According to the study of adsorption in BEEF-vdW (on RPBE's structures), a (11-20) slab of rhombohedral Sc4Pd3In [R-3m] has a BEEF-vdW ensemble spread of the H* binding energy of 0.11 eV, a BEEF-vdW ensemble spread of the O* binding energy of 0.35 eV and a spread of the difference between the H* and O* binding energies across the BEEF-vdW ensemble of 0.25 eV.